compound, symmetry, case, observed, functional, remark, result
ZnAt2, No. 137, -, -, LDA, -, lowest optical phonon at the zone centre (negative if imaginary) 21.24 cm⁻¹
wurtzite gallium mononitride, -, "copper interstitial migration, q = +1", -, HSE06, this method missed its lab check, migration barrier (within the (0 0 1) plane) 0.75 eV
RuCo2Ni2Si10, R3m, -, -, PBEsol, -, density of states within about 0.4 eV of the Fermi level 0.282 states/eV per atom
CuAu-I ordered InGaAs2, -, -, "Ga0.5In0.5As (alloy, F-43m): band gap 0.72 eV (polycrystal, 300 K, direct, n = 5e16 to 2.5e18 cm-3, photoconductivity)", HSE06, -, calculated band gap 0.63 eV
Fe6IrGe, No. 166, -, -, r2SCAN, -, unscreened plasma energy of free electrons 5.11 eV; least unscreened plasma energy over polarisations 4.80 eV; lowest plasmon 16.46 eV; plasmonic quality −ε1/ε2 at 633 nm 0.23; sunlight absorbed by an opaque piece 37 %; daylight through a 10 nm film 23 %
Sc6SbAs3P2, No. 12, -, -, r2SCAN, -, elastic constant (C44) 81.7 GPa; elastic constant (C55) 51.3 GPa; elastic constant (C66) 47.6 GPa; elastic constant (C15) 16.5 GPa; elastic constant (C25) -7.8 GPa; elastic constant (C35) -7.3 GPa
AgGa4Te7, Pmn21, -, -, r2SCAN+rVV10, -, field gradient Vzz (Ag) 14.7 ×10²¹ V/m²; field gradient's asymmetry (Ag) 0.14
Nb4CoGa, No. 124, -, -, r2SCAN, -, formation energy -0.20 eV per atom
LuPdAs, No. 189, negative charge carriers (e⁻), -, HSE06 + spin-orbit coupling, -, highest power factor over relaxation time (300 K) 3.7 ×10¹⁰ W/(m K² s); highest power factor over relaxation time (600 K) 12 ×10¹⁰ W/(m K² s); highest power factor over relaxation time (900 K) 17 ×10¹⁰ W/(m K² s)
Hf3Co2Zn, P4/mmm, -, -, r2SCAN + spin-orbit coupling, -, magnetic anisotropy constant 2.44 MJ/m³; magnetic anisotropy energy 0.75 meV per magnetic atom
Ti2PdB2, Cmmm, -, -, HSE06, -, lowest optical phonon at the zone centre (negative if imaginary) 175.9 cm⁻¹
InAl3P3Sb, No. 156, -, -, GW (G0W0@r2SCAN), -, calculated smallest direct gap 1.328 eV
delafossite PdCrO2, -, -, -, HSE06, in its own antiferromagnetic order, net magnetic moment 0.00 μB per atom
"CsCl-type NdCd(111)/TiSi2(010) [Fddd] junction, lattice match 3", -, -, -, r2SCAN+rVV10, -, work of separation 2.48 J/m²; shortest distance across 2.66 Å; contact potential -1.72 eV
Zn2MoO4(TeO3), No. 4, -, -, r2SCAN, signs depend on the cell's orientation, Pockels coefficient (r61) 0.54 pm/V; Pockels coefficient (r22) 0.28 pm/V
RaMnOsO6, No. 5, -, -, r2SCAN+U, -, hole mass (along a) 2.5 m_e; hole mass (along b) 23 m_e